With HSE06, we obtain for the (010) face of orthorhombic NiMoO4 (space group Cmcm) (2 O termination above Mo, from the bulk band edges) a conduction band minimum below the vacuum level of 5.26 eV.

With r2SCAN + spin-orbit coupling, we obtain for p-type conduction in tetragonal MgZnSn2As4 (space group I-4) (remark: The undoped crystal's own electrons and holes change the coefficient by 10 μV/K or more up to 10¹⁹ per cm³ at 900 K, and the second set's often at heavier doping and lower temperature too. Those values hang on the gap, and on giving electrons and holes the same relaxation time. r2SCAN usually makes a gap too narrow. HSE06 gives these bands a gap of 0.93 eV) a 600 K Seebeck coefficient when doped to 1e+18 carriers per cubic centimeter of 567 uV/K, a 600 K Seebeck coefficient when doped to 1e+19 carriers per cubic centimeter of 380 uV/K, a 600 K Seebeck coefficient when doped to 1e+20 carriers per cubic centimeter of 201 uV/K and a 600 K Seebeck coefficient when doped to 1e+21 carriers per cubic centimeter of 83 uV/K.

Calculations on amorphous Ge38S38Te24 with r2SCAN with HSE06's shift (remark: a learned potential made the glass) yield a n (λ = 1550 nm) of 3.035.

Calculations on trigonal Sr3MnSi2O8 (space group P-3m1) with r2SCAN+U yield a shear modulus of 56.0 GPa, an elastic modulus (E) of 143 GPa, a lateral contraction ratio ν of 0.28, a mass per unit volume of 4.52 g/cm^3, an inverse volume compressibility of 106 GPa and a universal anisotropy of 0.38.

With r2SCAN+rVV10, we obtain for monoclinic RbThS2F (space group P21/m) a principal EFG component V_zz at the Rb site of 1.50 ×10²¹ V/m², an asymmetry parameter of the electric field gradient at Rb of 0.71, an abs(C_Q) for Rb of 4.83 MHz, a highest nuclear quadrupole resonance frequency of rubidium of 2.61 MHz, a principal EFG component V_zz at the Th site of 19.4 ×10²¹ V/m² and an asymmetry parameter of the electric field gradient at Th of 0.34.

With r2SCAN, we obtain for orthorhombic VRh6Zn5 (space group Cmmm) a volume-specific absorption cross-section σ_abs/V of a small sphere in H₂O (400–700 nm) of 12 μm²/μm³ and a volume-specific absorption cross-section σ_abs/V of a small sphere in H₂O (700–1350 nm) of 4.1 μm²/μm³.

With HSE06+D3, we obtain for monoclinic AsNS2F6 (space group C2/m) (at 8 GPa) a volume of 12.6 Å³ per atom.

With r2SCAN, we obtain for Mg4Au5Sn (space group P4/mmm) an interband part of Im ε(ω) at a photon energy of 0.5 eV of 101, an interband part of Im ε(ω) at a photon energy of 0.75 eV of 81, an interband part of Im ε(ω) at a photon energy of 1 eV of 54, an interband part of Im ε(ω) at a photon energy of 1.25 eV of 50, an interband part of Im ε(ω) at a photon energy of 1.5 eV of 41 and an interband part of Im ε(ω) at a photon energy of 2 eV of 16.